Calculated properties

1. hexagonal Zr3C2Sb in P6_3/mmc, #194: r2SCAN unit cell volume 195.8 Å³, number of atoms in the cell 12
2. tetragonal SrPb3Ba2B2N6 in I4mm, #107: PBEsol unit cell volume (Z = 2) 518.1 Å³
3. tetragonal lanthanum magnesium oxide La2MgO4 in I4/mmm, #139: PBEsol volume of the conventional unit cell (14 atoms) 201.0 Å³, volume per atom 14.36 Å³
4. Ba2AlTaO6 in Fm-3m: PBEsol cell volume V (Z = 4) 500.3 Å³, volume per atom 12.51 Å³
5. tetragonal InPS4 in I-4, #82: TPSS conventional cell volume 310.8 Å³, number of formula units Z 2
6. CaInF5 in C2/c: r2SCAN unit cell volume 451.4 Å³, number of atoms in the cell 28
7. alpha-Ga2O3: PBE unit cell volume (hexagonal axes, Z = 6) 306.7 Å³
8. KNO3 phase IV in Pnma, #62: LDA unit cell volume (20 atoms) 276.2 Å³
9. cubic lanthanum gallium bromide La3GaBr3 in Pm-3m, #221: r2SCAN+rVV10 cell volume 227.7 Å³, number of formula units Z 1, volume per atom 32.53 Å³
10. Ca3La3Os2O12 in P1: r2SCAN unit cell volume 271.4 Å³, number of atoms in the cell 20, volume per atom 13.57 Å³
11. orthorhombic strontium palladium oxide Sr2PdO3 in Immm, #71: WC conventional cell volume (Z = 2) 177.3 Å³
12. Sn4SSe3 in Pm: rev-vdW-DF2 unit cell volume (8 atoms) 213.9 Å³
13. β-MnS in F-43m, #216: vdW-DF-cx unit cell volume (8 atoms) 158.2 Å³
14. cubic zirconium silicide ZrSi7 in Fm-3m, #225: r2SCAN unit cell volume 479.7 Å³, number of atoms in the cell 32, volume per atom 14.99 Å³
15. Cd2Hg2ZnSe5 in Imm2: Stillinger-Weber (force field) cell volume V 535.9 Å³, number of formula units Z 2, volume per atom 26.80 Å³
16. orthorhombic FrHCl2 in Immm, #71: r2SCAN+rVV10 cell volume V (8 atoms) 276.7 Å³